{"formula": "In5Ga3P4As4", "sg": "Cm", "case": "+1.5% biaxial strain in the (010) plane", "xc": "vdW-DF", "remark": "doubtful: the gap is so narrow that the bands may be crossed or inverted", "calculated band gap [eV]": 0.09}
{"formula": "ZnSeO3·H2O", "sg": "No. 14", "xc": "r2SCAN+rVV10 shifted to the HSE06 gap", "onset of direct absorption at 1 per μm [eV]": 5.96, "calculated onset above band gap [eV]": 0.06, "onset of direct absorption at 10 per μm [eV]": 6.16, "direct absorption at 589 nm [per μm]": 0.00, "efficiency of an ideal solar cell 0.5 μm thick by direct absorption [%]": 0.0}